{"compound": "cubic Ti6Ga2C", "space_group": "Fm-3m, #225", "method": "r2SCAN", "plasma energy [eV]": 2.28, "r.m.s. Fermi speed [×10⁵ m/s]": 1.86, "ρ·λ [×10⁻¹⁶ Ω m²]": 20.1, "degree of spin polarization of the current [%]": 1}
{"compound": "Nb3Ir deposited on α-Ga2O3(11-20)", "method": "r2SCAN", "interface energy per unit area [J m-2]": -1.52}
{"compound": "orthorhombic RuIrNi2Al4", "space_group": "Pmm2, #25", "method": "r2SCAN", "density of states N(E) averaged over approximately E_F ± 0.2 eV [states/eV per atom]": 0.413}
{"compound": "Al2SiSe", "space_group": "I-42d", "system": "Ge substituting for Si, 1 in 8", "method": "HSE06", "theoretical largest gap near E_F [eV]": 1.772, "theoretical energy gap between occupied and unoccupied states [eV]": 1.772}
{"compound": "monoclinic Ba5PtAg", "space_group": "P21/m, #11", "method": "r2SCAN", "average Bader volume per Ba atom [Å³]": 48.3, "average Bader volume per Pt atom [Å³]": 45.8, "average Bader volume per Ag atom [Å³]": 53.0}
{"compound": "monoclinic HgGe2Bi2", "space_group": "P21/m, #11", "method": "r2SCAN+rVV10", "formation energy per atom [eV atom⁻¹]": 0.05}
{"compound": "cubic PuZn2", "space_group": "Fd-3m, #227", "method": "r2SCAN", "average Bader volume per Pu atom [Å³]": 22.4, "average Bader volume per Zn atom [Å³]": 17.0}
{"compound": "Cu2CdSiSe3S", "space_group": "Cm", "method": "r2SCAN", "remark": "signs depend on the cell's orientation", "electronic contribution to the electro-optic coefficient r42 [pm/V]": -2.09, "electronic contribution to the electro-optic coefficient r23 [pm/V]": -2.09, "electronic contribution to the electro-optic coefficient r51 [pm/V]": 0.89, "electronic contribution to the electro-optic coefficient r13 [pm/V]": 0.92, "electronic contribution to the electro-optic coefficient r33 [pm/V]": -0.67, "electronic contribution to the electro-optic coefficient r31 [pm/V]": 0.11}
{"compound": "orthorhombic Sr2GaAsTe5", "space_group": "Cmc21, #36", "method": "HSE06", "theoretical band gap [eV]": 1.21}
{"compound": "amorphous Si0.62Al0.38OxNy (N/(N+O) = 0.5)", "method": "r2SCAN+rVV10", "remark": "a learned potential made the glass; this method failed its lab check; its conductivities tend to be low", "vibrational thermal conductivity at 100 K in the Allen–Feldman model [W m-1 K-1]": 0.494, "vibrational thermal conductivity at 150 K in the Allen–Feldman model [W m-1 K-1]": 0.784, "vibrational thermal conductivity at 200 K in the Allen–Feldman model [W m-1 K-1]": 1.00, "vibrational thermal conductivity at 250 K in the Allen–Feldman model [W m-1 K-1]": 1.17, "vibrational thermal conductivity at 400 K in the Allen–Feldman model [W m-1 K-1]": 1.45, "vibrational thermal conductivity at 500 K in the Allen–Feldman model [W m-1 K-1]": 1.55}
{"compound": "tetragonal Ba2CuZnO4", "space_group": "P4/mmm, #123", "method": "r2SCAN", "shear elastic modulus [GPa]": 26.3, "elastic modulus [GPa]": 70.6, "Poisson's ratio": 0.34, "mass density [g/cm³]": 5.55, "bulk modulus −V(∂P/∂V) [GPa]": 72.4, "universal anisotropy": 2.7}
{"compound": "NaNiIO6", "space_group": "P312", "method": "r2SCAN", "convex hull distance ΔE_hull [meV atom⁻¹]": 0.0, "cohesive energy (E_coh) [eV atom⁻¹]": 3.51, "mass density [g/cm³]": 4.62, "DFT+SOC formation energy [eV atom⁻¹]": -0.830}
{"compound": "rhombohedral CsZn2In2F7", "space_group": "R32, #155", "method": "HSE06", "theoretical band gap [eV]": 2.23}
{"compound": "tetragonal Ti2Pt9In", "space_group": "P4/mmm, #123", "system": "tungsten-for-titanium substitution (W_Ti), 1 out of 4", "method": "PBEsol", "ΔE_sub [eV]": 2.87}
{"compound": "AlSnSe", "space_group": "R-3m", "method": "HSE06+SOC", "intrinsic thermopower at 600 K with a scattering rate proportional to the density of states [uV/K]": 48, "intrinsic thermopower at 900 K with a scattering rate proportional to the density of states [uV/K]": 46}
{"compound": "cubic ThCoSb", "space_group": "F-43m, #216", "method": "r2SCAN", "B/G": 2.28, "longitudinal wave speed c_L [km s⁻¹]": 4.31, "shear sound velocity [km s⁻¹]": 2.26, "average speed of sound [km s⁻¹]": 2.53, "Debye temp. [K]": 266, "theoretical minimum κ_L [W m-1 K-1]": 0.61}
{"compound": "cubic Sc(BH4)3", "space_group": "Fm-3c, #226", "method": "r2SCAN", "cell volume per atom [Å³/atom]": 8.8}
{"compound": "tetragonal trimanganese tetroxide", "space_group": "I41/amd, #141", "method": "r2SCAN+U", "first moment of the normalized manganese partial phonon density of states [cm^-1]": 250, "first moment of the normalized oxygen partial phonon density of states [cm^-1]": 434}
{"compound": "Ti3V", "space_group": "Fm-3m", "method": "r2SCAN", "average partial charge on titanium by Bader partitioning [e]": 0.36, "average partial charge on vanadium by Bader partitioning [e]": -1.08}
{"compound": "hexagonal strontium metaantimonate", "space_group": "P63/mcm, #193", "system": "absolute temperature 300 K", "method": "r2SCAN", "frequency below which phonons contribute 50% of κ_L [cm^-1]": 68, "frequency below which phonons contribute 90% of κ_L [cm^-1]": 249}
{"compound": "SrGe2F6", "space_group": "C2/m", "method": "r2SCAN+rVV10 and r2SCAN", "electron–LO-phonon coupling constant α_e": 4.27, "polaron binding energy for electrons [meV]": 188, "polaron effective mass m*_p (electron) [m0]": 2.6, "Fröhlich α (holes)": 11.6, "averaged LO-phonon energy E_LO [meV]": 41}
{"compound": "W5Pt", "space_group": "Cmmm", "method": "rev-vdW-DF2", "density of states N(E) averaged over approximately E_F ± 0.2 eV [states/eV per atom]": 0.879}
{"compound": "Hf2ZrTa3Fe6", "space_group": "Cmmm", "method": "PBEsol", "formation energy per atom [eV atom⁻¹]": -0.24}
{"compound": "orthorhombic InAlAs2", "space_group": "Pna21, #33", "method": "r2SCAN", "theoretical band gap [eV]": 1.34}
{"compound": "Ru(10-10) (P63/mmc) grown on BPO4(100) (I-4)", "method": "r2SCAN+rVV10", "remark": "this method failed a lab check: work of separation", "work of interfacial separation [J m-2]": 0.48}
{"compound": "cubic BaHfIrAl", "space_group": "F-43m, #216", "method": "PET-OMat-S (machine-learned potential)", "lowest optical phonon frequency at Γ (imaginary shown as negative) [cm^-1]": 71.30}
{"compound": "Tm4Mn4Sn7", "space_group": "I4/mmm", "method": "r2SCAN+DMFT at 600 K with a fixed double counting", "remark": "4f levels left out; 4f moments left out", "magnetic-ion contribution to the states at the poorer edge of the DMFT gap (0 if there is no gap or a wide band sets it) [%]": 0.00, "mean persistent Mn moment (DMFT) [μB]": 3.22}
{"compound": "D03 Cu3Sn", "method": "HSE06", "density of states N(E) averaged over approximately E_F ± 0.2 eV [states/eV per atom]": 0.169, "⟨v_F⟩ [10⁵ m/s]": 15.36}
{"compound": "minrecordite (CaZnC2O6)", "method": "MACE-MPA-0 (machine-learned potential)", "cell volume per atom [Å³/atom]": 11.2}
{"compound": "Pd3Si", "space_group": "C2/m", "method": "PBEsol", "electron-phonon coupling constant λ": 0.121, "electronic mean free path at T = 300 K [nm]": 19.07}
{"compound": "monoclinic ZnP2S6", "space_group": "C2/c, #15", "system": "interstitial sulfur (S_i)", "method": "r2SCAN with HSE06 band edges", "remark": "further charges may be stable", "number of unpaired electrons (q = 0)": 0.00, "number of unpaired electrons (q = -1)": 1, "number of unpaired electrons (q = -2)": 0.00}
{"compound": "(0001)-oriented rhombohedral BaCa2MnPHF4 surface", "space_group": "R3m, #160", "method": "r2SCAN", "remark": "may be polar", "surface energy per unit area [J m-2]": 1.17}